First-principles data

compound	symmetry	functional	remark	result
tetragonal BaY₃	P4/mmm	PBEsol	-	cell volume V 140.8 Å³; number of formula units Z 1
orthorhombic NbWB₂	Amm2	PBEsol	doubtful: it relaxed to a cell whose proportions differ from the given one's by over 8%	cell volume V (8 atoms) 85.52 Å³
monoclinic Rb₂CP₂	C2/m	PET-OMat-S (machine-learned potential)	-	cell volume V 338.3 Å³; number of formula units Z 2; volume per atom 33.83 Å³
CuBiS2	R-3m	SevenNet-0 (machine-learned potential)	-	cell volume V (hexagonal axes, Z = 3) 239.9 Å³
AuSnInSe3	Cmcm	HSE06	-	cell volume V 626.2 Å³; number of atoms in the cell 24
NaLiS2	I-4m2	r2SCAN	-	cell volume V (8 atoms) 203.9 Å³; volume per atom 25.48 Å³
orthorhombic InGa₃AsBi₃	Amm2	BEEF-vdW	-	cell volume V (16 atoms) 536.5 Å³
LiUSiO5	Pnma	r2SCAN	-	cell volume V 442.6 Å³; number of formula units Z 4; volume per atom 13.83 Å³